DFT results

According to r2SCAN+rVV10, Pr3RuCl3 (Pnma) has a mean Bader charge on praseodymium atoms of 1.43 e, a mean Bader charge on ruthenium atoms of -1.80 e and a mean Bader charge on chlorine atoms of -0.83 e.